Calculated properties

| Crystal | Case | Theory | Remark | Formation energy E_f for μ = ½E(isolated O2) [eV] |
|---|---|---|---|---|
| ordered ferroelectric Hf0.5Zr0.5O2 | neutral O vacancy (V_O) (on the site with bonds of Hf 2.12, Zr 2.15, Hf 2.24, Zr 2.26 Å), neutral | HSE06 hybrid DFT | this method missed its lab check | 6.18 |